Calculated properties

Task: estimate the DFT-r2SCAN result for ordered TiTa<sub>2.5</sub>Nb<sub>2.5</sub> in C2/m, no. 12.
Answer: energy above the ground-state hull 36 meV/atom, cohesive energy per atom 6.75 eV per atom, DOS at the Fermi level 1.42 per eV per atom, γ<sub>bare</sub> 20.10 mJ/(mol K²), calculated density 11.33 g/cm³ and formation energy per atom including spin-orbit coupling 0.027 eV per atom

Task: estimate the DFT-r2SCAN result for trigonal BaSi<sub>2</sub>.
Answer: entropy at 298.15 K 94.92 J/(mol K)

Task: estimate the PBEsol+DMFT result for HfNi2B2 in I4/mmm.
Answer: Sommerfeld coefficient γ 6.250 mJ/(mol K²)

Task: estimate the DFT-r2SCAN result for the Sr-La-Ga compound SrLaGa<sub>2</sub> in Amm2, no. 38.
Answer: energy above the ground-state hull 50 meV/atom, cohesive energy per atom 3.42 eV per atom, DOS at the Fermi level 0.77 per eV per atom, γ<sub>bare</sub> 7.24 mJ/(mol K²) and calculated density 5.16 g/cm³